First-principles data

compound	space group	method	bulk modulus K [GPa]
Sc2RhZn	Pmma, orthorhombic	DFT-r2SCAN	108
Ti3MoC2N2	Cmmm, orthorhombic	DFT-PBEsol	307